Calculated properties

Rb8Sb2Se in Immm / r2SCAN+rVV10 shifted to the HSE06 gap / calculated offset of the absorption onset above the band gap: 0.27 eV / direct absorption onset at α = 10 μm⁻¹: 2.17 eV / coefficient of direct absorption for 589 nm light: 8.3 per μm / limiting efficiency of a 0.5-micrometre-thick solar cell based on the direct absorption spectrum: 24.3 %